Computed values

Within RPBE, Li12Ag6In [No. 148] is found to have a H adsorption energy (RPBE) of -0.30 eV, an adsorption energy of OH calculated with the RPBE functional of -1.85 eV and a RPBE adsorption energy difference ΔE_H − ΔE_OH of 1.55 eV.
Within RPBE, Ta2ReAu2(001) surface [No. 139] (slab: large) is found to have a H adsorption energy (RPBE) of -0.08 eV, a Cl adsorption energy (RPBE) of -0.53 eV and a ΔE_H* − ΔE_Cl* (RPBE) of 0.46 eV.
Within RPBE, Ta3W4C3(001) surface [No. 139] (slab: large) is found to have a H adsorption energy (RPBE) of -0.23 eV.
Within RPBE, Sc3Ni6Ge2(110) surface [No. 229] is found to have a H adsorption energy (RPBE) of -1.08 eV, a S adsorption energy (RPBE) of -3.16 eV and a ΔE_H* − ΔE_S* (RPBE) of 2.09 eV.